{"compound": "trigonal AgBiCr2O8 (silver bismuth chromium oxide)", "space_group": "P-3m1", "method": "r²SCAN", "electrons per atom (filled shells, Ag 4d)": 9.9, "band centre from the valence band top (filled shells, Ag 4d) [eV]": -1.06, "electrons per atom (filled shells, Bi 6s)": 1.7, "band centre from the valence band top (filled shells, Bi 6s) [eV]": -8.18, "electrons per atom (filled shells, Bi 6p)": 1.1, "band centre from the valence band top (filled shells, Bi 6p) [eV]": -4.92}
{"compound": "monoclinic La6N3SeS2", "space_group": "C2/m", "method": "r²SCAN", "electrons per atom (filled shells, La 5d)": 1.6, "band centre from the Fermi level (filled shells, La 5d) [eV]": -2.80, "electrons per atom (filled shells, La 4f)": 0.2, "band centre from the Fermi level (filled shells, La 4f) [eV]": -2.58, "electrons per atom (filled shells, N 2p)": 4.0, "band centre from the Fermi level (filled shells, N 2p) [eV]": -2.73}
{"compound": "tetragonal intermetallic Ba2Ag2Au4Al", "space_group": "I4/mmm", "method": "r²SCAN", "electrons per atom (filled shells, Al 3p)": 2.7, "band centre from the Fermi level (filled shells, Al 3p) [eV]": -3.01}
{"compound": "orthorhombic C4H4N2O2", "space_group": "Pbca", "method": "r2SCAN+rVV10", "electrons per atom (filled shells, C 2p)": 2.5, "band centre from the valence band top (filled shells, C 2p) [eV]": -5.09, "electrons per atom (filled shells, H 1s)": 0.5, "band centre from the valence band top (filled shells, H 1s) [eV]": -5.71, "electrons per atom (filled shells, O 2p)": 4.7, "band centre from the valence band top (filled shells, O 2p) [eV]": -3.36}
{"compound": "hexagonal intermetallic HfIrSn", "space_group": "P-62m", "method": "r²SCAN", "electrons per atom (filled shells, Hf 5d)": 2.9, "band centre from the Fermi level (filled shells, Hf 5d) [eV]": -3.06, "electrons per atom (filled shells, Ir 5d)": 8.1, "band centre from the Fermi level (filled shells, Ir 5d) [eV]": -3.30, "electrons per atom (filled shells, Sn 5s)": 1.3, "band centre from the Fermi level (filled shells, Sn 5s) [eV]": -8.80}
{"compound": "tetragonal intermetallic Pd6AgZn", "space_group": "P4/mmm", "method": "r²SCAN", "electrons per atom (filled shells, Pd 4d)": 9.4, "band centre from the Fermi level (filled shells, Pd 4d) [eV]": -2.47, "electrons per atom (filled shells, Ag 4d)": 9.8, "band centre from the Fermi level (filled shells, Ag 4d) [eV]": -4.41, "electrons per atom (filled shells, Zn 3d)": 10, "band centre from the Fermi level (filled shells, Zn 3d) [eV]": -7.00}
{"compound": "C14H19ClO", "space_group": "P21/m", "method": "r2SCAN+rVV10", "electrons per atom (filled shells, C 2p)": 2.9, "band centre from the valence band top (filled shells, C 2p) [eV]": -4.13, "electrons per atom (filled shells, H 1s)": 0.7, "band centre from the valence band top (filled shells, H 1s) [eV]": -4.87, "electrons per atom (filled shells, O 2p)": 4.6, "band centre from the valence band top (filled shells, O 2p) [eV]": -2.80}
{"compound": "CrMnIr6", "space_group": "P-6m2", "method": "r²SCAN", "electrons per atom (filled shells, Cr 3d)": 5.0, "band centre from the Fermi level (filled shells, Cr 3d) [eV]": -2.52, "electrons per atom (filled shells, Mn 3d)": 5.6, "band centre from the Fermi level (filled shells, Mn 3d) [eV]": -2.81, "electrons per atom (filled shells, Ir 5d)": 7.9, "band centre from the Fermi level (filled shells, Ir 5d) [eV]": -3.82}
{"compound": "tetragonal ordered Ta0.5Nb0.5Ni7", "space_group": "P4/mmm", "method": "r²SCAN", "electrons per atom (filled shells, Ta 5d)": 4.1, "band centre from the Fermi level (filled shells, Ta 5d) [eV]": -3.65, "electrons per atom (filled shells, Nb 4d)": 4.4, "band centre from the Fermi level (filled shells, Nb 4d) [eV]": -3.61, "electrons per atom (filled shells, Ni 3d)": 8.8, "band centre from the Fermi level (filled shells, Ni 3d) [eV]": -2.24}
{"compound": "orthorhombic intermetallic YIrSn", "space_group": "Pnma", "method": "r²SCAN", "electrons per atom (filled shells, Y 4d)": 2.1, "band centre from the Fermi level (filled shells, Y 4d) [eV]": -2.59, "electrons per atom (filled shells, Ir 5d)": 8.2, "band centre from the Fermi level (filled shells, Ir 5d) [eV]": -2.58, "electrons per atom (filled shells, Sn 5s)": 1.3, "band centre from the Fermi level (filled shells, Sn 5s) [eV]": -8.19}
{"compound": "triclinic C6H18Cl2CoN18O4", "space_group": "P1", "method": "r2SCAN+rVV10", "electrons per atom (filled shells, N 2p)": 3.3, "band centre from the valence band top (filled shells, N 2p) [eV]": -6.60, "electrons per atom (filled shells, H 1s)": 0.5, "band centre from the valence band top (filled shells, H 1s) [eV]": -8.84, "electrons per atom (filled shells, Cl 3p)": 3.5, "band centre from the valence band top (filled shells, Cl 3p) [eV]": -4.27}
{"compound": "monoclinic C4H12N2O8SeU", "space_group": "C2/m", "method": "r2SCAN+rVV10", "electrons per atom (filled shells, Se 4p)": 2.1, "band centre from the valence band top (filled shells, Se 4p) [eV]": -4.67}
{"compound": "tetragonal Sr6Cu3N5 (strontium copper nitride)", "space_group": "P4_2mc", "method": "r²SCAN", "electrons per atom (filled shells, Cu 3d)": 9.5, "band centre from the valence band top (filled shells, Cu 3d) [eV]": -2.82, "electrons per atom (filled shells, N 2p)": 4.7, "band centre from the valence band top (filled shells, N 2p) [eV]": -2.02}
{"compound": "tetragonal intermetallic MoRh3Ga2", "space_group": "P4/mmm", "method": "r²SCAN", "electrons per atom (filled shells, Ga 4p)": 2.1, "band centre from the Fermi level (filled shells, Ga 4p) [eV]": -4.80}
{"compound": "triclinic MgMnV(PO4)2F2", "space_group": "P-1", "method": "r2SCAN+U", "electrons per atom (filled shells, O 2p)": 5.1, "band centre from the valence band top (filled shells, O 2p) [eV]": -4.43, "electrons per atom (filled shells, F 2p)": 5.7, "band centre from the valence band top (filled shells, F 2p) [eV]": -5.75}
{"compound": "Fe3NiAl4", "space_group": "P2/m", "method": "r²SCAN", "electrons per atom (filled shells, Ni 3d)": 9.0, "band centre from the Fermi level (filled shells, Ni 3d) [eV]": -2.39, "electrons per atom (filled shells, Fe 3d)": 7.0, "band centre from the Fermi level (filled shells, Fe 3d) [eV]": -2.40, "electrons per atom (filled shells, Al 3p)": 2.4, "band centre from the Fermi level (filled shells, Al 3p) [eV]": -4.27}